Simulation summary

Compound & Space group & Case & Theory & Remark & Result \\
\hline
Ag3Sn2Si3P6 & I-43m & S on P's site & r²SCAN with HSE06 band edges & - & number of unpaired electrons in the +1 charge state 0.00; number of unpaired electrons in the 0 charge state 1; number of unpaired electrons in the -1 charge state 0.00 \\
AcSF & P4/nmm & Ac vacancy & r²SCAN with HSE06 band edges & further charges may be stable & number of unpaired electrons in the +3 charge state 0.00; number of unpaired electrons in the +1 charge state 0.00; number of unpaired electrons in the -1 charge state 0.00; number of unpaired electrons in the -2 charge state 1; number of unpaired electrons in the -3 charge state 0.00 \\
gamma-magnesium orthosilicate & - & Si on the Mg site & r²SCAN with HSE06 band edges & - & number of unpaired electrons in the +2 charge state 0.00; number of unpaired electrons in the 0 charge state 0.00; number of unpaired electrons in the -1 charge state 1 \\
ZnInAlO4 & Cmcm & Zn vacancy & r²SCAN with HSE06 band edges & - & number of unpaired electrons in the 0 charge state 2; number of unpaired electrons in the -1 charge state 1; number of unpaired electrons in the -2 charge state 0.00 \\
reidite (zirconium silicate) & - & Nb replacing Zr & r²SCAN with HSE06 band edges & - & number of unpaired electrons in the +1 charge state 0.00; number of unpaired electrons in the 0 charge state 1 \\
AgAlSiSe$_4$ & #82 & missing Se atom & r²SCAN+rVV10 with HSE06 band edges & - & number of unpaired electrons in the +2 charge state 0.00; number of unpaired electrons in the 0 charge state 0.00; number of unpaired electrons in the -1 charge state 1; number of unpaired electrons in the -2 charge state 0.00 \\